Simulation summary

monoclinic Sc2CaTe4 in No. 10 by r2SCAN+rVV10, harmonic, at constant volume => harmonic heat capacity at 298 K by r2SCAN 168.0 J/(mol K)
WCoP in P-62m by DFT (r2SCAN) => energy above hull 9 meV/atom, cohesive energy 5.72 eV/atom, states at Fermi level 0.64 per eV per atom, unenhanced Sommerfeld coefficient 4.50 mJ/(mol K²), density 12.63 g/cm³, formation energy with spin-orbit coupling -0.347 eV/atom